DFT results

r²SCAN+rVV10 run on monoclinic ZrTeSeS (#11) finished: u_rms(Zr) along a at 298 K = 0.089 Å, root-mean-square displacement of zirconium atoms along b at 298 K = 0.075 Å, u_rms of Zr along c at 298 K = 0.096 Å, u_rms(Te) along a at 298 K = 0.098 Å, root-mean-square displacement of tellurium atoms along b at 298 K = 0.104 Å, u_rms of Te along c at 298 K = 0.108 Å
r²SCAN with HSE06 band edges run on double perovskite Sr2InTaO6, Ta_In center (remark: further charges may be stable) finished: number of singly occupied orbitals in the +2 charge state = 0.00, number of singly occupied orbitals in the +1 charge state = 1, number of singly occupied orbitals in the 0 charge state = 2, number of singly occupied orbitals in the -1 charge state = 3
HSE06 run on tetragonal CuIn2PSe2 (#119) finished: calculated minimum vertical band gap = 0.806 eV, directionally averaged hole effective mass (harmonic mean) = 0.231 mₑ
HSE06 run on triclinic Gd16Si7O36(AsO4) (#1) finished: calculated SOC-corrected band gap = 2.29 eV
HSE06 run on rhombohedral Bi3MnFeSb3O14 (#166) (remark: not the ground state) finished: highest spin moment of any atom = 4.565 Bohr magnetons
r2SCAN run on hexagonal MgNi6Sn6 (#191) (remark: metallic, and in good metals electrons carry most of the heat) finished: Pugh ratio (K/G) = 2.64, longitudinal elastic wave velocity (v_l) = 4.64 km s⁻¹, shear sound velocity = 2.33 km s⁻¹, mean sound velocity v_m = 2.61 km s⁻¹, Debye temperature (Θ_D) = 307 K, theoretical minimum κ_L = 0.81 W m-1 K-1
r²SCAN-L run on trigonal Ba2PdSn6 (#164) finished: calculated band gap E_g = 0.0 eV
r2SCAN run on La2Al2GeS8 (Cmc21), at 300 K finished: median heat-carrier MFP = 48 nm, median heat-carrier speed = 2.4 km s⁻¹, thermal-conductivity-weighted median phonon lifetime = 16 ps
HSE06 run on cubic CdTe (#216), interstitial germanium (Ge_i) diffusion, zinc-blende, +2 charge state finished: migration barrier for 3D diffusion = 0.98 eV
r²SCAN+rVV10 run on tetragonal AgCd2InS4 (101) (#121), outermost layer half a layer of Ag, subsurface S, from the bulk band edges finished: surface EA = 5.0 eV
r²SCAN with HSE06 band edges run on BaAlF5 (P21/c), F vacancy, site 4e at 0.43 0.62 0.45, in the growth that favours it most finished: defect formation energy E^f for a mid-gap Fermi level = -0.84 eV
r²SCAN+U run on orthorhombic CoFeSc2GaO7 (#51) finished: bulk elastic modulus = 186 GPa
r²SCAN with spin–orbit coupling run on monoclinic TeSe4 (#9) (remark: The undoped crystal's own electrons and holes change the coefficient by 10 μV/K or more up to 10¹⁸ per cm³ at 600 K and up to 10¹⁹ at 900 K, and the second set's often at heavier doping and lower temperature too. Those values hang on the gap, and on giving electrons and holes the same relaxation time. r2SCAN usually makes a gap too narrow. HSE06 gives these bands a gap of 1.09 eV) finished: electrical conductivity per relaxation time σ/τ of the undoped material in its most conductive direction at 600 K = 0.021 ×10¹⁸ per Ω m s, electrical conductivity per relaxation time σ/τ of the undoped material in its most conductive direction at 900 K = 0.34 ×10¹⁸ per Ω m s, undoped conductivity-to-relaxation-time ratio in the second most conductive principal direction at 600 K = 0.0066 ×10¹⁸ per Ω m s, undoped conductivity-to-relaxation-time ratio in the second most conductive principal direction at 900 K = 0.11 ×10¹⁸ per Ω m s, undoped conductivity-to-relaxation-time ratio in the third most conductive principal direction at 600 K = 0.0024 ×10¹⁸ per Ω m s, undoped conductivity-to-relaxation-time ratio in the third most conductive principal direction at 900 K = 0.041 ×10¹⁸ per Ω m s
r2SCAN run on hexagonal Ba4Nb2O9 (#176) finished: ρ = 5.49 g/cm3, E_hull (compound itself excluded from the hull) = -5 meV per atom, atomisation energy per atom = 6.25 eV per atom
DD-r²SCANH with spin-orbit coupling run on cubic CuSc5S8 (#216) finished: DD-r²SCANH direct–fundamental gap difference E_g,dir − E_g = 0.00 eV
HSE06 with spin–orbit coupling run on Lu3TaO7 (C2221), electrons finished: absolute Seebeck coefficient S(T = 600 K) at doping level N = 1e+18 cm⁻³ = -718 uV/K, absolute Seebeck coefficient S(T = 600 K) at doping level N = 1e+19 cm⁻³ = -520 uV/K, absolute Seebeck coefficient S(T = 600 K) at doping level N = 1e+20 cm⁻³ = -326 uV/K, absolute Seebeck coefficient S(T = 600 K) at doping level N = 1e+21 cm⁻³ = -152 uV/K